Computed values

ytterbium cobalt iridium oxide (Yb2CoIrO6) (C2/m) by r2SCAN+U => on-site magnetic moment m_Yb 0.74 μ_B, on-site magnetic moment m_Co -2.48 μ_B, on-site magnetic moment m_Ir 0.59 μ_B
lanthanum protactinium vanadium oxide (LaPaV2O8) (I-4) by DFT-r2SCAN => on-site magnetic moment m_Pa 0.18 μ_B
Eu2TeBr2 (R-3m) by r2SCAN+rVV10 => on-site magnetic moment m_Eu 6.88 μ_B, on-site magnetic moment m_Te -0.06 μ_B, on-site magnetic moment m_Br -0.03 μ_B
sodium silver palladium fluoride (Na2AgPdF6) (P1) by DFT-r2SCAN => on-site magnetic moment m_Pd 0.65 μ_B
sodium plutonium tin bromide (NaPuSn2Br8) (P-1) by r2SCAN+rVV10 => on-site magnetic moment m_Pu 4.81 μ_B
CoNi2Pt4Cu (P4mm) by DFT-r2SCAN => on-site magnetic moment m_Co 2.23 μ_B, on-site magnetic moment m_Cu 0.05 μ_B
Fr3Ce(PO4)2 (P-3m1) by r2SCAN+U => on-site magnetic moment m_Ce 0.95 μ_B
niobium cobalt aluminum carbide (Nb3CoAl2C) (Fd-3m) by DFT-r2SCAN => on-site magnetic moment m_Co 0.20 μ_B
lanthanum gold telluride (La4AuTe3) (Cmmm) by r2SCAN+rVV10 => on-site magnetic moment m_Au 0.04 μ_B
ZrMnAl intermetallic (Imma) by DFT-r2SCAN => on-site magnetic moment m_Zr -0.66 μ_B, on-site magnetic moment m_Mn 3.42 μ_B, on-site magnetic moment m_Al -0.05 μ_B
zinc chromium nitride (Zn2CrN3) (Cmc21) by DFT-r2SCAN => on-site magnetic moment m_Cr 0.94 μ_B
barium neptunium sulfide (BaNpS3) (Pnma) by r2SCAN+rVV10 => on-site magnetic moment m_Np 2.90 μ_B